{"compound": "wurtzite AlN", "space_group": "P63mc", "system": "-1.2% uniaxial strain along [1-100]", "method": "GGA-PBEsol", "mean transverse strain [%]": 0.310}
{"compound": "tetragonal Al2BInN4", "space_group": "P-42m, No. 111", "system": "-2% uniaxial strain along [001]", "method": "GGA-PBEsol", "mean transverse strain [%]": 0.670}
{"compound": "rhombohedral MgO2Zn", "space_group": "R3m, No. 160", "system": "+2.25% uniaxial strain along [11-20]", "method": "GGA-PBEsol", "mean transverse strain [%]": -0.840}
{"compound": "calcite-type CCdO3", "system": "-0.75% uniaxial strain along [0001]", "method": "GGA-PBEsol", "mean transverse strain [%]": 0.207}
{"compound": "trigonal Al2N3Sc", "space_group": "P3m1, No. 156", "system": "+1% uniaxial strain along [0001]", "method": "GGA-PBEsol", "mean transverse strain [%]": -0.199}